Calculated properties

r2SCAN run on Ni8GeSi7 in P-1, P(i) finished: excess volume of the cell with one added P atom over the pristine cell = 19.5 Å3, total magnetic moment of the cell with one extra P atom relative to the pristine cell = 0.00 Bohr magnetons